{"formula": "BaCa2MoO6", "sg": "R-3", "xc": "DFT-r2SCAN", "first-order pressure coefficient of the electronic gap [meV/GPa]": 13.5, "computed hydrostatic deformation potential of the gap (dE_g/dlnV) [eV]": -1.08, "computed rate of change of the minimum vertical gap with the natural logarithm of volume [eV]": -1.22, "bulk modulus −V(∂P/∂V) [GPa]": 79.8}
{"formula": "W2AlGaS8", "sg": "Cm", "case": "shear strain of +4.5% between the [010] and [100] directions", "xc": "PET-OMat-S (machine-learned potential)", "lowest q = 0 optical phonon frequency ν_opt (minus sign if imaginary) [cm-1]": 78.53}
{"formula": "MnFeGe2(011) surface", "sg": "P2_1", "xc": "DFT-r2SCAN", "surface energy [J m⁻²]": 0.95}
{"formula": "YCu3S3", "sg": "P-31m", "xc": "DFT-r2SCAN", "highest phonon frequency ω_max [cm-1]": 339, "phonon band center [cm-1]": 176, "Debye temp. (from avg. phonon frequency) [K]": 338, "largest gap in the vibrational density of states (VDOS) [cm-1]": 41, "zero-point energy [meV atom⁻¹]": 32.7, "constant-volume specific heat capacity at 298 K [J/(g K)]": 0.432}
{"formula": "Ge3C", "sg": "Imm2", "xc": "DFT-PBEsol", "formation energy from the elements [eV/atom]": 0.42}
{"formula": "NiPdGa", "sg": "P4/nmm", "xc": "DFT-r2SCAN", "volume per atom [Å^3/atom]": 13.4}
{"formula": "Cs2ReO2Cl4", "sg": "I4/mmm", "xc": "DFT-HSE06", "magnitude of the largest Re magnetic moment within atomic spheres [Bohr magnetons]": 0.39}
{"formula": "La(CO3)F", "sg": "P-62m", "xc": "DFT-r2SCAN", "max. longitudinal piezo coefficient e [C m⁻²]": 0.80, "largest longitudinal piezoelectric charge coefficient [pC/N]": 11.7, "highest piezoelectric d constant for shear deformation [pC/N]": 23.3, "magnitude of dh [pC/N]": 0.0, "maximum longitudinal piezoelectric voltage coefficient [mV m/N]": 89.4, "maximum thickness-mode electromechanical coupling coefficient k_t² [%]": 3.4}
{"formula": "Ca3AsP", "sg": "P21/c", "xc": "r²SCAN and r²SCAN+rVV10", "static relative permittivity": 15.8}
{"formula": "Pd5ZnAs", "sg": "P4/mmm", "xc": "DFT-PBEsol", "incompressibility [GPa]": 176}
{"formula": "TiNiAl2", "sg": "P4/mmm", "xc": "DFT-r2SCAN", "electric field gradient Vzz at Ti [×10²¹ V/m²]": 3.12, "EFG asymmetry parameter η at the Ti site": 0.00, "magnitude of e²qQ/h at the Ti site [MHz]": 18.6, "highest NQR transition frequency for Ti [MHz]": 3.99, "electric field gradient Vzz at Ni [×10²¹ V/m²]": 1.65, "EFG asymmetry parameter η at the Ni site": 0.00}
{"formula": "FrPtF6", "sg": "R-3m", "case": "-1% (0001) biaxial strain", "xc": "DFT-r2SCAN", "near-Fermi-level density of states (DOS, window half-width ≈ 0.2 eV) [states/eV per atom]": 1.610, "strain energy Es [meV atom⁻¹]": 0.072, "average in-plane stress (tensile positive) [GPa]": -0.182}
{"formula": "GdIrGe", "sg": "Pnma", "xc": "DFT-r2SCAN", "logarithmic volume derivative of the magnetic moment": 0.01, "bulk modulus −V(∂P/∂V) [GPa]": 138}
{"formula": "VCu", "sg": "Pm-3m", "xc": "DFT-HSE06", "formation energy from the elements [eV/atom]": 0.35}
{"formula": "Ce2Ru2Al", "sg": "Cmce", "xc": "DFT-r2SCAN", "N(EF) [per eV per atom]": 1.17}
{"formula": "Y3Al2Si4", "sg": "C2/m", "xc": "DFT-r2SCAN", "L*": 82, "redness (a*)": -1, "color parameter b*": 7, "CIELAB chroma": 7}
{"formula": "YMnGeO5", "sg": "C2/c", "xc": "DFT-HSE06", "mean AM spin splitting at the HSE06 level [eV]": 0.077}
{"formula": "Y4AsTeSe2", "sg": "P2/m", "xc": "r²SCAN+rVV10", "average Y Bader charge [e]": 1.70, "average As Bader charge [e]": -2.03, "average Te Bader charge [e]": -1.49, "average Se Bader charge [e]": -1.65}
{"formula": "Mg2Cd2HgSeTe4", "sg": "Cm", "xc": "DFT-PBEsol", "shear modulus (VRH average) [GPa]": 13.10, "E_VRH [GPa]": 35.46, "maximum zone-centre vibrational frequency of the computational cell [cm-1]": 277.2, "formation energy referenced to the Imm2 phases of Cd4HgSeTe4 and Mg4HgSeTe4 [meV atom⁻¹]": 2.119, "polycrystalline Poisson's ratio ν (Hill average)": 0.354, "isotropic aggregate VP [km/s]": 3.268}
{"formula": "Si0.93Zr0.07O0.18N1.21 glass", "xc": "r²SCAN+rVV10", "remark": "a learned potential made the glass", "Cahill-Pohl minimum thermal conductivity at 300 K [W m⁻¹ K⁻¹]": 1.5, "Cahill-Pohl minimum thermal conductivity at high temperature [W m⁻¹ K⁻¹]": 2.2, "compressional wave velocity [km/s]": 9.27, "shear-wave velocity VS [km/s]": 5.29}
{"formula": "Am2Pd3AuSi4", "sg": "P-4m2", "xc": "DFT-r2SCAN", "Am spin moment magnitude (with SOC) [Bohr magnetons]": 6.10}
{"formula": "wurtzite-stannite Cu2CdSiS4", "case": "N_i defect", "xc": "r²SCAN, against HSE06's band edges", "acceptor ionization energy ΔEA from the valence band edge [eV]": 1.71, "depth ΔE of the deepest defect level from the closer of Ec and Ev [eV]": 0.62}
{"formula": "Y2Co3Ge5", "sg": "Ibam", "xc": "DFT-r2SCAN", "volume per atom [Å^3/atom]": 16.1}
{"formula": "VCrRhPt", "sg": "I-4m2", "xc": "DFT-r2SCAN", "ε2^inter(3 eV)": 27, "ε2^inter(5 eV)": 7.6}